First-principles data

1. tetragonal Cr₂Pt₃ [I4/mmm, #139]: r²SCAN (remark: doubtful: it relaxed to a cell whose proportions differ from the given one's by over 8%) lowest optical phonon at the zone centre (negative if imaginary) 68.31 cm⁻¹
2. CaScP [P4/nmm]: PBEsol lowest optical phonon at the zone centre (negative if imaginary) 108.8 cm⁻¹, resistivity from phonons at 300 K (in the basal plane) 79.16 μΩ cm, resistivity from phonons at 300 K (along c) 125.0 μΩ cm, electron-phonon coupling constant λ 0.524, electrons' mean free path at 300 K 3.421 nm
3. tetragonal Ca₂Ni₃P₄ [P4̄m2, #115]: PBEsol lowest optical phonon at the zone centre (negative if imaginary) 123.8 cm⁻¹, resistivity from phonons at 300 K (in the basal plane) 22.95 μΩ cm, resistivity from phonons at 300 K (along c) 23.99 μΩ cm, electron-phonon coupling constant λ 0.329, electrons' mean free path at 300 K 6.878 nm
4. monoclinic GeSi₇ [Cm, #8], under biaxial strain of -2.4% in the (001) plane, other dimensions fixed: Tersoff (force field) lowest optical phonon at the zone centre (negative if imaginary) 138.6 cm⁻¹
5. orthorhombic Li₂SiSSe₂ [Imm2, #44]: PBEsol lowest optical phonon at the zone centre (negative if imaginary) 38.57 cm⁻¹
6. 9R-BaRuO₃: r²SCAN lowest optical phonon at the zone centre (negative if imaginary) 70.20 cm⁻¹
7. tetragonal InAlGe₂ [P4/mmm, #123], same cell size and shape as InAlSn₂: LDA lowest optical phonon at the zone centre (negative if imaginary) -25.94 cm⁻¹
8. hexagonal PbGe [P6₃mc, #186]: PBEsol (remark: metallic, and in good metals electrons carry most of the heat; the lattice part leaves out scattering by electrons, so may be too high) lowest optical phonon at the zone centre (negative if imaginary) 21.50 cm⁻¹, mean lattice thermal conductivity at 300 K 8.845 W/(m K), lattice thermal conductivity across the c axis at 300 K 8.617 W/(m K), mean lattice thermal conductivity at 300 K with a single isotope of each element 9.006 W/(m K)
9. trigonal Sr₂CaO₃ [P3̄m1, #164]: PBEsol lowest optical phonon at the zone centre (negative if imaginary) 99.20 cm⁻¹, mean electronic relative permittivity 3.895, mean lattice thermal conductivity at 300 K 7.049 W/(m K), lattice thermal conductivity across the c axis at 300 K 7.076 W/(m K), lattice thermal conductivity along the c axis at 300 K 6.996 W/(m K), mean lattice thermal conductivity at 300 K with a single isotope of each element 7.073 W/(m K)
10. tetragonal In₂GaP₃ [I4̄m2, #119]: PBEsol lowest optical phonon at the zone centre (negative if imaginary) 61.95 cm⁻¹, mean lattice thermal conductivity at 300 K 38.38 W/(m K), lattice thermal conductivity across the c axis at 300 K 42.09 W/(m K), mean lattice thermal conductivity at 300 K with a single isotope of each element 39.30 W/(m K)
11. tetragonal KNaLiVTe₄ [I4̄, #82]: PBEsol lowest optical phonon at the zone centre (negative if imaginary) 28.80 cm⁻¹
12. rhombohedral Ba₂IrCu [R3m, #160], at p = 0.5 GPa: r²SCAN lowest optical phonon at the zone centre (negative if imaginary) 56.37 cm⁻¹
13. tetragonal GeSi₃ [P4̄m2, #115], at p = 1 GPa: PBEsol lowest optical phonon at the zone centre (negative if imaginary) 112.6 cm⁻¹, mean lattice thermal conductivity at 300 K 72.64 W/(m K), lattice thermal conductivity across the c axis at 300 K 76.22 W/(m K), mean lattice thermal conductivity at 300 K with a single isotope of each element 80.08 W/(m K) [measured: Si0.75Ge0.25 (alloy, amorphous): thermal conductivity = 0.76 W/(m K) (298 K, sputtered film, out-of-plane)]
14. Ag3Al5 [Pmm2]: EAM (force field) lowest optical phonon at the zone centre (negative if imaginary) 75.96 cm⁻¹
15. hexagonal NbPdS₂ [P6̄m2, #187]: PBEsol lowest optical phonon at the zone centre (negative if imaginary) 93.77 cm⁻¹
16. hexagonal NiSn [P6₃/mmc, #194], uniaxial ε_[0001] = +1.5%, ε_⊥ = 0: HSEsol lowest optical phonon at the zone centre (negative if imaginary) 137.3 cm⁻¹
17. tetragonal NbCrN [P4/nmm, #129], -1% uniaxial deformation along [001]: PBEsol lowest optical phonon at the zone centre (negative if imaginary) 138.8 cm⁻¹
18. tetragonal BaAu₂ZnGa [I4̄m2, #119]: PET-OMat-S (machine-learned potential) lowest optical phonon at the zone centre (negative if imaginary) 48.99 cm⁻¹
19. monoclinic Ag₂CdSnSTe₃ [Cm, #8], -3% uniaxial deformation along [010]: PET-OMat-S (machine-learned potential) lowest optical phonon at the zone centre (negative if imaginary) 27.75 cm⁻¹
20. trigonal CV₂ [P3̄m1, #164], -1.2% uniaxial deformation along [112̄0]: r²SCAN lowest optical phonon at the zone centre (negative if imaginary) 215.1 cm⁻¹
21. Li4Cl3Br [Pm-3m], -1.2% biaxial strain in the (001) plane: PBEsol lowest optical phonon at the zone centre (negative if imaginary) 89.95 cm⁻¹
22. rhombohedral CsLi₂As [R3̄m, #166]: PBEsol lowest optical phonon at the zone centre (negative if imaginary) 35.16 cm⁻¹
23. tetragonal Ag₂CdSiSe₄ [I4̄2m, #121], +1% uniaxial deformation along [001]: B3LYP+SOC lowest optical phonon at the zone centre (negative if imaginary) 37.54 cm⁻¹
24. monoclinic InGaAs₂ [Cm, #8], (001) biaxial strain, ε = -0.75%: r²SCAN lowest optical phonon at the zone centre (negative if imaginary) 42.22 cm⁻¹